When C$_{13}$H$_{17}$NO$_{3}$SSe$_{2}$ [P$\bar{1}$, triclinic] is calculated with r2SCAN+rVV10, the field gradient Vzz (N) is -10.4 ×10²¹ V/m², the field gradient's asymmetry (N) is 0.31, the quadrupole coupling size (N) is 5.14 MHz, the highest NQR line (N) is 4.26 MHz, the field gradient Vzz (S) is 3.34 ×10²¹ V/m² and the field gradient's asymmetry (S) is 0.44.
When GaIn$_{3}$Au$_{4}$Sr$_{2}$ [P$\bar{4}$m2, tetragonal] is calculated with DFT-r2SCAN, the field gradient Vzz (Sr) is 1.05 ×10²¹ V/m², the field gradient's asymmetry (Sr) is 0.12, the quadrupole coupling size (Sr) is 7.78 MHz, the highest NQR line (Sr) is 1.29 MHz, the field gradient Vzz (Ga) is -2.17 ×10²¹ V/m² and the field gradient's asymmetry (Ga) is 0.00.
We ran DFT-r2SCAN on ordered Hf$_{0.5}$Zr$_{0.5}$Co [P4/mmm, tetragonal] and found that its field gradient Vzz (Hf) is -0.73 ×10²¹ V/m², its field gradient's asymmetry (Hf) is 0.00, its quadrupole coupling size (Hf) is 59.2 MHz, its highest NQR line (Hf) is 12.7 MHz, its field gradient Vzz (Zr) is 0.41 ×10²¹ V/m² and its field gradient's asymmetry (Zr) is 0.00.
We ran r2SCAN+U on CoLiBO$_{3}$ [P$\bar{1}$, triclinic] and found that its field gradient Vzz (Li) is 0.11 ×10²¹ V/m², its field gradient's asymmetry (Li) is 0.44, its quadrupole coupling size (Li) is 0.107 MHz, its highest NQR line (Li) is 0.055 MHz, its field gradient Vzz (Co) is -4.98 ×10²¹ V/m² and its field gradient's asymmetry (Co) is 0.13.
We ran DFT-r2SCAN on GaRu$_{3}$Mn$_{2}$ [Cmmm, orthorhombic] and found that its field gradient Vzz (Mn) is -0.76 ×10²¹ V/m², its field gradient's asymmetry (Mn) is 0.71, its quadrupole coupling size (Mn) is 6.08 MHz, its highest NQR line (Mn) is 1.69 MHz, its field gradient Vzz (Ga) is 2.04 ×10²¹ V/m² and its field gradient's asymmetry (Ga) is 0.46.
We ran DFT-r2SCAN on Cu$_{2}$Pt$_{7}$ [P$\bar{3}$1m, trigonal] and found that its field gradient Vzz (Cu) is -0.12 ×10²¹ V/m², its field gradient's asymmetry (Cu) is 0.00, its quadrupole coupling size (Cu) is 0.664 MHz and its highest NQR line (Cu) is 0.332 MHz.
We ran DFT-r2SCAN on Au$_{2}$Pt$_{3}$La [P6/mmm, hexagonal] and found that its field gradient Vzz (La) is 9.64 ×10²¹ V/m², its field gradient's asymmetry (La) is 0.00, its quadrupole coupling size (La) is 48.0 MHz and its highest NQR line (La) is 10.3 MHz.
We ran r2SCAN+rVV10 on Ca5In2Sb6 [Pbam] and found that its field gradient Vzz (In) is 6.86 ×10²¹ V/m², its field gradient's asymmetry (In) is 0.34, its quadrupole coupling size (In) is 128 MHz and its highest NQR line (In) is 21.1 MHz.
We ran DFT-r2SCAN on CaPbZn2F8 [I-4] and found that its field gradient Vzz (Ca) is -0.31 ×10²¹ V/m², its field gradient's asymmetry (Ca) is 0.00, its quadrupole coupling size (Ca) is 0.307 MHz, its highest NQR line (Ca) is 0.066 MHz, its field gradient Vzz (Pb) is -2.24 ×10²¹ V/m² and its field gradient's asymmetry (Pb) is 0.00.
We ran DFT-r2SCAN on SnCuBi$_{2}$S$_{5}$ [Cmc2$_{1}$, orthorhombic] and found that its field gradient Vzz (Cu) is 2.30 ×10²¹ V/m², its field gradient's asymmetry (Cu) is 0.34, its quadrupole coupling size (Cu) is 12.3 MHz, its highest NQR line (Cu) is 6.25 MHz, its field gradient Vzz (Sn) is 3.55 ×10²¹ V/m² and its field gradient's asymmetry (Sn) is 0.40.
When IrSrO$_{4}$ [Cmc2$_{1}$, orthorhombic] is calculated with DFT-r2SCAN, the field gradient Vzz (Sr) is 7.77 ×10²¹ V/m², the field gradient's asymmetry (Sr) is 0.58, the quadrupole coupling size (Sr) is 57.3 MHz and the highest NQR line (Sr) is 9.29 MHz.
When AgNbO3 [R-3] is calculated with DFT-r2SCAN, the field gradient Vzz (O) is 2.00 ×10²¹ V/m², the field gradient's asymmetry (O) is 0.80, the quadrupole coupling size (O) is 1.24 MHz and the highest NQR line (O) is 0.338 MHz.
We ran r2SCAN+rVV10 on CeBaLiSe$_{3}$ [Cmcm, orthorhombic] and found that its field gradient Vzz (Li) is -0.046 ×10²¹ V/m², its field gradient's asymmetry (Li) is 0.25, its quadrupole coupling size (Li) is 0.044 MHz, its highest NQR line (Li) is 0.022 MHz, its field gradient Vzz (Ba) is -3.00 ×10²¹ V/m² and its field gradient's asymmetry (Ba) is 0.57.
When Co$_{2}$YGeP [I4mm, tetragonal] is calculated with DFT-r2SCAN, the field gradient Vzz (Ge) is 9.12 ×10²¹ V/m², the field gradient's asymmetry (Ge) is 0.00, the quadrupole coupling size (Ge) is 43.2 MHz, the highest NQR line (Ge) is 7.21 MHz, the field gradient Vzz (P) is 4.88 ×10²¹ V/m² and the field gradient's asymmetry (P) is 0.00.
We ran r2SCAN+rVV10 on VTe [P4/nmm, tetragonal] and found that its field gradient Vzz (V) is -2.54 ×10²¹ V/m², its field gradient's asymmetry (V) is 0.55, its quadrupole coupling size (V) is 3.19 MHz, its highest NQR line (V) is 0.662 MHz, its field gradient Vzz (Te) is -7.85 ×10²¹ V/m² and its field gradient's asymmetry (Te) is 0.78.
We ran DFT-r2SCAN on SrRaO$_{2}$ [R$\bar{3}$m, rhombohedral] and found that its field gradient Vzz (Ra) is -25.4 ×10²¹ V/m², its field gradient's asymmetry (Ra) is 0.00, its field gradient Vzz (Sr) is 3.82 ×10²¹ V/m², its field gradient's asymmetry (Sr) is 0.00, its quadrupole coupling size (Sr) is 28.2 MHz and its highest NQR line (Sr) is 4.70 MHz.